LaCoSb2 [P4/nmm], (100) surface, 8.7 Å film by PBEsol+DMFT → electronic heat capacity coefficient γ 20.116 mJ/(mol K²)
Ag12Al5La2 [R-3m] by DFT (r2SCAN) → energy above hull 40 meV/atom, cohesive energy 3.38 eV/atom, states at Fermi level 0.43 per eV per atom, unenhanced Sommerfeld coefficient 19.0 mJ/(mol K²), density 7.84 g/cm³
Ag2Ga7La3 [R-3m] by DFT (r2SCAN) → energy above hull 108 meV/atom, cohesive energy 3.66 eV/atom, states at Fermi level 0.35 per eV per atom, unenhanced Sommerfeld coefficient 10.0 mJ/(mol K²), density 7.50 g/cm³
Ba2PdCuP2 [P-6m2] by DFT (r2SCAN) → energy above hull 11 meV/atom, cohesive energy 4.13 eV/atom, states at Fermi level 0.22 per eV per atom, unenhanced Sommerfeld coefficient 3.18 mJ/(mol K²), density 5.86 g/cm³
As4CuLa2Pd3 [P-4m2] by DFT (r2SCAN) → energy above hull 20 meV/atom, cohesive energy 4.49 eV/atom, states at Fermi level 0.31 per eV per atom, unenhanced Sommerfeld coefficient 7.2 mJ/(mol K²), density 8.19 g/cm³
Te4Ti3 [C2/m], in the Ga3Te4 lattice by PBEsol+DMFT → electronic heat capacity coefficient γ 59.185 mJ/(mol K²)
AlAu6Sc5 [Immm] by DFT (r2SCAN) → energy above hull 49 meV/atom, cohesive energy 4.49 eV/atom, states at Fermi level 0.52 per eV per atom, unenhanced Sommerfeld coefficient 14.9 mJ/(mol K²), density 10.59 g/cm³, formation energy with spin-orbit coupling -0.837 eV/atom
CoSiY [P4/nmm] by PBEsol+DMFT → electronic heat capacity coefficient γ 8.070 mJ/(mol K²)
AlCV2 MAX phase [P6_3/mmc] by DFT (r2SCAN) → energy above hull 0.0 meV/atom, cohesive energy 5.73 eV/atom, states at Fermi level 0.59 per eV per atom, unenhanced Sommerfeld coefficient 5.56 mJ/(mol K²), density 4.95 g/cm³ [experiment: Sommerfeld coefficient = 9.08 mJ/(mol K²) (MAX phase, low-temperature heat capacity), density = 4.81 g/cm³ (polycrystal)]
As2Ca [Cmcm] by DFT (r2SCAN) → energy above hull 81 meV/atom, cohesive energy 3.41 eV/atom, states at Fermi level 0.19 per eV per atom, unenhanced Sommerfeld coefficient 1.32 mJ/(mol K²), density 4.69 g/cm³
antiperovskite InNTi3 by PBEsol+DMFT → electronic heat capacity coefficient γ 14.645 mJ/(mol K²)
211 MAX phase AlCCr2 by DFT (r2SCAN) → isochoric heat capacity (50 K) 4.4 J/(mol K), isochoric heat capacity (100 K) 26.8 J/(mol K), isochoric heat capacity (200 K) 60.8 J/(mol K), isochoric heat capacity (298 K) 76.8 J/(mol K), isochoric heat capacity (600 K) 92.8 J/(mol K), isochoric heat capacity (1000 K) 97.2 J/(mol K) [experiment: heat capacity = 84 J/(mol K) (ceramic, 298 K)]
Pt3AlO8 [R-3m] by r2SCAN+rVV10 → energy above hull 162 meV/atom, cohesive energy 4.79 eV/atom, states at Fermi level 0.32 per eV per atom, unenhanced Sommerfeld coefficient 9.0 mJ/(mol K²), density 8.99 g/cm³, formation energy with spin-orbit coupling -1.072 eV/atom
a-Se54S30Ge16 by r2SCAN+rVV10 (remark: a learned potential made the glass) → vibrational entropy at 300 K 4.63 k_B per atom, zero-point energy 32.5 meV/atom
PSe3Ti3 [I4_132] by DFT (r2SCAN) → energy above hull 19 meV/atom, cohesive energy 4.90 eV/atom, states at Fermi level 0.27 per eV per atom, unenhanced Sommerfeld coefficient 4.41 mJ/(mol K²), density 5.17 g/cm³
Ba3Nb2SnO9 [P-3m1], +1% biaxial strain in the (10-10) plane by PBEsol+DMFT → electronic heat capacity coefficient γ 24.16 mJ/(mol K²)
Cu4In8La [I4/mmm] by DFT (r2SCAN) → energy above hull 91 meV/atom, cohesive energy 3.12 eV/atom, states at Fermi level 0.34 per eV per atom, unenhanced Sommerfeld coefficient 10.3 mJ/(mol K²), density 8.24 g/cm³
Hf5Zr4 [P63/mcm] by r2SCAN, harmonic, at constant volume → harmonic heat capacity at 298 K by r2SCAN 217.8 J/(mol K)
Ti3AlN [Pm-3m], +3.6% uniaxial strain along [001], other dimensions held by PBEsol+DMFT → electronic heat capacity coefficient γ 11.730 mJ/(mol K²)
A15 AlNb3 [Pm-3n], at p = 4.5 GPa by PBEsol+DMFT → electronic heat capacity coefficient γ 19.496 mJ/(mol K²) [experiment: AlNb3 (A15, Pm-3n) at ambient pressure: Sommerfeld coefficient = 43.2 mJ/(mol K²)]
AgTi [Pmma] by PBEsol+DMFT → electronic heat capacity coefficient γ 13.370 mJ/(mol K²)
Co3Ni2Pd [P2/m] by PBEsol+DMFT → electronic heat capacity coefficient γ 173.16 mJ/(mol K²)
CaMg2Pd2 [P4/mbm] by DFT (r2SCAN) → energy above hull 71 meV/atom, cohesive energy 3.32 eV/atom, states at Fermi level 0.38 per eV per atom, unenhanced Sommerfeld coefficient 4.50 mJ/(mol K²), density 5.25 g/cm³
Zr2CoPt [Pmc21] by DFT (r2SCAN) → energy above hull 73 meV/atom, cohesive energy 6.14 eV/atom, states at Fermi level 0.79 per eV per atom, unenhanced Sommerfeld coefficient 7.40 mJ/(mol K²), density 10.17 g/cm³, formation energy with spin-orbit coupling -0.689 eV/atom